Calculated properties

| Formula | Space group | Theory | Remark | Result |
|---|---|---|---|---|
| W$_5$Mo$_4$S$_{30}$ | P3 | HSE06+D3 | - | volume of the unit cell (39 atoms) 830.7 Å³ |
| PbGeCl$_4$ | C2/m | optB88-vdW | - | volume of the unit cell (12 atoms) 320.3 Å³ |
| BaPtPdAl2 | Cmme | GGA-PBEsol | doubtful: it relaxed to a cell whose proportions differ from the given one's by over 8% | volume of the unit cell 410.3 Å³; number of atoms in the cell 20 |
| CsCl-type CsI | Pm-3m | PET-OMat-S (machine-learned potential) | - | volume of the unit cell 102.2 Å³; number of formula units Z 1 |